YNi2GeAs in I4mm, #107; GGA-PBEsol; volume of the unit cell 155.3 Å³; number of atoms in the cell 10; volume per atom 15.53 Å³
ThI3Cl in P2_1/c, #14; r2SCAN+rVV10; volume of the conventional unit cell (20 atoms) 763.8 Å³
CaInSn4 in Immm, #71; r²SCAN; conventional cell volume (12 atoms) 336.3 Å³
PdNiGeSi in P2_1/m, #11; PET-OMat-S (machine-learned potential); volume of the conventional unit cell (Z = 2) 115.7 Å³